r2SCAN+rVV10 run on Zr6ON2 (#162) finished: cell volume (9 atoms) = 142.8 Å³